DFT results

| compound | space group | case | method | remark | result |
|---|---|---|---|---|---|
| MgCu2-type Al2Eu | - | - | DFT (r2SCAN) | - | highest spin moment in any atom-centred sphere 6.86 μB |
| melt-quenched amorphous In0.38Al0.23Si0.2Sn0.19O1.695 | - | - | r2SCAN+rVV10 | a learned potential made the glass | ρ 5.245 g/cm³; elastic modulus (E) 107.624 GPa; mean cationic coordination number ⟨CN⟩ 5.164; average distance between bonded atoms 1.987 angstrom; per-atom formation energy -2.326 eV atom⁻¹ |
| Cs4ScNp3S8 | R-3m | - | r2SCAN+rVV10 | - | cell volume per atom 29.1 Å3/atom |
| Lu2CaO4 | Fd-3m | hole-type charge carriers | HSE06 with spin–orbit coupling | - | (PF/τ)_max (300 K) 48 ×10¹⁰ W/(m K² s); (PF/τ)_max (600 K) 55 ×10¹⁰ W/(m K² s) |
| In2Au2Y3 | Cmmm | - | DFT (r2SCAN) | - | cell volume per atom 24.4 Å3/atom |
| ZrMgSr2S5 | Cmc2_1 | - | DFT (r2SCAN) | - | mean net atomic charge of Sr from Bader analysis 1.55 e; mean net atomic charge of Mg from Bader analysis 1.68 e; mean net atomic charge of Zr from Bader analysis 2.22 e; mean net atomic charge of S from Bader analysis -1.40 e |
| AlMnCoO4 | P4_122 | - | r2SCAN+U | - | ab-plane effective electron mass 3.3 m₀ |
| cubic AlSb(110) covered by hexagonal Hf(10-11) | - | - | r2SCAN+rVV10 with HSE06 band edges | this method failed a lab check: a barrier's change between two metals on one substrate | n-type Schottky barrier height 0.823 eV; p-type Schottky barrier height 0.731 eV |
| Tl2Zn | I4/mcm | - | v2-sregTM | - | D(E) averaged from about 0.2 eV below to about 0.2 eV above E_F 0.436 states/eV per atom |
| Ga2SiSe | I-42d | - | DFT (r2SCAN) | - | ratio of bulk to shear moduli (K/G) 1.68; speed of longitudinal sound waves 5.09 km/s; transverse elastic wave velocity v_t 2.93 km/s; average sound velocity 3.25 km/s; Debye characteristic temperature 340 K; minimum lattice thermal conductivity κ_min 0.75 W m⁻¹ K⁻¹ |
| Au5La3Si2 | Pm | - | DFT (r2SCAN) | - | net spin moment 0.00 μB/atom |
| Ga3Ag2Sr | Cmcm | - | DFT (r2SCAN) | - | ε_2 at 3 eV excluding the intraband (Drude) term 14; ε_2 at 5 eV excluding the intraband (Drude) term 4.3 |
| GaNiSm | Pnma | - | DFT (r2SCAN) | - | mean net atomic charge of Sm from Bader analysis 1.39 e; mean net atomic charge of Ni from Bader analysis -0.88 e; mean net atomic charge of Ga from Bader analysis -0.51 e |
| Sr10Si10O | Immm | - | DFT (r2SCAN) | - | T_c (μ* = 0.10) 10 K; T_c (μ* = 0.16) 7.5 K |
| C6H6IP | P2_1/m | uniaxial strain ∥ [010]: -0.8% | HSE06+D3 | - | cell volume per atom 13.9 Å3/atom |
| PtPdYLa | Amm2 | - | DFT (r2SCAN) | - | shortest La–Pt distance 2.95 angstrom; shortest Pd–Pt distance 2.96 angstrom; shortest Y–Pt distance 3.02 angstrom |